Computed values

| compound | space group | system | method | remark | result |
|---|---|---|---|---|---|
| MoP (molybdenum phosphide) | P-6m2 | - | GGA-PBEsol | - | second-order elastic constant C13 167.8 GPa; second-order elastic constant C33 517.3 GPa; second-order elastic constant C44 183.8 GPa; VRH Poisson's ratio 0.246; polycrystalline longitudinal elastic wave velocity vl 7.617 km s⁻¹; vt (polycrystal) 4.422 km s⁻¹ |
| K2ZnSnBr6 | R3 | - | r2SCAN+rVV10 shifted to the HSE06 gap | - | refractive index n (λ → ∞) 1.85; high-frequency dielectric constant 3.42; index of refraction n for 589 nm light 1.92; long-wavelength refractive-index anisotropy 0.061; refractive-index anisotropy at 589 nm 0.064; Abbe number Vd 15 |
| C14H15NO2S | P-1 | - | r2SCAN+rVV10 | - | K/μ 2.31; longitudinal sound velocity 3.68 km s⁻¹; transverse acoustic velocity 1.93 km s⁻¹; average sound velocity 2.16 km s⁻¹; θ_Debye 305 K; minimum phonon thermal conductivity 0.95 W m-1 K-1 |
| MgHg3Te4 (magnesium mercury telluride) | Pmn21 | - | r2SCAN+rVV10 and r2SCAN | - | band center of the strongest IR absorption 245 cm⁻¹; integrated IR intensity (strongest peak) 208 km/mol; summed IR intensity ΣI_IR 1347 km/mol; maximum polar LO phonon wavenumber 259 cm⁻¹ |
| Ag3Ga2AlSe6 | I-4 | (105) surface, ending in GaSe over Se, GaSe, Ag, Se, Ag and GaSe, from the bulk band edges | r2SCAN meta-GGA | - | surface ionisation energy 5.8 eV |
| intermetallic V6PtGa | Pm-3 | - | r2SCAN+rVV10 | - | density 8.75 g/cc; E_compound − E_competing phases 5 meV/atom; cohesive energy Ec 5.20 eV/atom; total DOS at the Fermi energy 0.92 per eV per atom |
| CaAl2O4 (calcium aluminum oxide) | P21 | - | r2SCAN meta-GGA | signs depend on the cell's orientation | piezoelectric constant e34 0.03 C/m2; piezoelectric constant e36 -0.11 C/m2 |
| BiRhO3 (bismuth rhodium oxide) | R3c | T = 600 K | r2SCAN meta-GGA | - | frequency ω at which the normalized cumulative κL reaches 50% 49 cm⁻¹; frequency ω at which the normalized cumulative κL reaches 90% 206 cm⁻¹ |